r²SCAN predicts that a (10-10)-oriented TcBaO3 surface (P63/mmc) has a valence band maximum below the vacuum level of 3.07 eV.
r²SCAN+rVV10 with HSE06 band edges predicts that P63/mmc MoSe2(0001) on Pbcm PbO(100) has a ΔEv (film relative to the substrate) of 0.47 eV and a ΔEc (film relative to the substrate) of -1.03 eV.
r²SCAN+rVV10 predicts that Cs2ThBr4Cl2 (C2/m) has a principal EFG component Vzz at the Cl site of 2.12 ×10²¹ V/m², an asymmetry parameter of the electric field gradient at Cl of 0.68, a magnitude of CQ(Cl) of 4.20 MHz and a max. NQR freq. (Cl) of 2.25 MHz.
r²SCAN+rVV10 predicts that a-ZnO–GeO2–HfO2–SnO2 (49 mol% ZnO, 22 mol% GeO2, 17 mol% HfO2, 12 mol% SnO2) (remark: a learned potential made the glass) has a 300 K min. thermal conductivity (Cahill-Pohl) of 0.94 W m⁻¹ K⁻¹, a high-temperature minimum thermal conductivity (Cahill model) of 1.0 W m⁻¹ K⁻¹, a longitudinal acoustic velocity of 4.89 km/s and a vT of 2.53 km/s.
r²SCAN predicts that Zn15Cu (P-6m2) has a copper 3d density of states at the Fermi energy per eV per copper atom of 0.047 and a zinc 3d density of states at the Fermi energy per eV per zinc atom of 0.005.
r²SCAN predicts that a (311)-oriented L12 FeNi3 surface (Pm-3m) (5.3 Å slab) has a calculated electronic band gap of 0.00 eV.
r²SCAN gives IrRhCa2N2 (Pmmm) an interband part of Im ε(ω) at a photon energy of 0.5 eV of 34, an interband part of Im ε(ω) at a photon energy of 0.75 eV of 24, an interband part of Im ε(ω) at a photon energy of 1 eV of 18, an interband part of Im ε(ω) at a photon energy of 1.25 eV of 13, an interband part of Im ε(ω) at a photon energy of 1.5 eV of 7.9 and an interband part of Im ε(ω) at a photon energy of 2 eV of 5.0.
LDA predicts that the (100) surface of Rh2InP (Pmmn) (3.5 Å film) has a work function φ of 4.61 eV.
r²SCAN predicts that SnMnCa (P4/nmm) has an average second-order on-site IFC of Ca atoms of 59 N/m, an average second-order on-site IFC of Mn atoms of 82 N/m and an average second-order on-site IFC of Sn atoms of 102 N/m.
SOGGA predicts that a Zn atom occupying a Ga lattice site (site 1 of 3) in AlGa3P2Sb2 (R3m) (1 of 12 replaced) (remark: doubtful: it includes the strain energy of another functional's geometry) has a substitution energy of 0.05 eV.
r²SCAN predicts that HfIrPtAu (Pmmm) has a theoretical density of 19.42 g/cm^3, an average nearest-neighbor distance ⟨dNN⟩ of 2.795 Å, an a-axis length of 3.863 Å, a b-axis length of 4.040 Å, a unit-cell parameter c of 4.178 Å and a Hf-site bond length averaged over the 12 nearest neighbours of 2.849 Å.
SevenNet-l3i5 (machine-learned potential) predicts that a (110)-oriented IrMn2Si surface (F-43m) (6.1 Å slab) has an E_surf of 1.75 J m⁻².
OFR2 predicts that Nb2Re2S5Te3 (P3m1) has a mean density of states in a window of roughly ±0.4 eV centred on EF of 0.756 states/eV per atom.
HSE06 gives Be on Ga's site next to Ca on Ga's site in beta-Ga2O3 (C2/m) (remark: the host may rearrange around Be_Ga–Ca_Ga(+1)) a (1+/0) defect level above the top of the valence band of 0.55 eV and a (1+/0) defect level below the bottom of the conduction band of 3.63 eV.
HSE06 gives GaAlLa2 (Amm2) a calculated electronic band gap of 0.00 eV.
r²SCAN gives Co2AuS4 (Fd-3m) a principal EFG component Vzz at the Co site of -1.26 ×10²¹ V/m², an asymmetry parameter of the electric field gradient at Co of 0.00, a magnitude of CQ(Co) of 12.8 MHz, a max. NQR freq. (Co) of 2.74 MHz, a principal EFG component Vzz at the Au site of 0.00 ×10²¹ V/m² and a principal EFG component Vzz at the S site of 4.19 ×10²¹ V/m².
r²SCAN+U predicts that O1-NiO2 has a magnetic moment per atom of 0.00 μB per atom.
the study of adsorption in BEEF-vdW (on RPBE's structures) predicts that a (110)-oriented InPt4Ge3 surface (Cmc21) (slab: large) has a BEEF-vdW ensemble spread of the H* binding energy of 0.06 eV, a BEEF-vdW uncertainty in the adsorption energy of CO of 0.15 eV and a standard deviation of E_ads(H) − E_ads(CO) over the BEEF-vdW ensemble of 0.14 eV.
r²SCAN+rVV10 predicts that LaRbI4 (C2/c) has an avg. Bader vol. (Rb) of 29.9 Å3, an avg. Bader vol. (La) of 23.1 Å3 and an avg. Bader vol. (I) of 56.0 Å3.
r²SCAN+rVV10 gives TaW2Se4S2 (R3m) a tantalum site moment of 0.25 μ_B.
r²SCAN predicts that IrCoHf2 (P4/mmm) has a magnetic moment per atom of 0.03 μB per atom.
r²SCAN predicts that Nb/Ni site exchange in Nb3NiS6 (P6322) (charge: 0) has a site-exchange energy for two neighboring atoms of 2.17 eV.
HSE06 predicts that Sn5Si3 (Cm) has a calculated electronic band gap of 0.38 eV.
r²SCAN gives InZrRh2 (Fm-3m) an optical reflectivity R at 450 nm of 47 %, an optical reflectivity R at 550 nm of 38 %, an optical reflectivity R at 633 nm of 45 % and an optical reflectivity R at 650 nm of 47 %.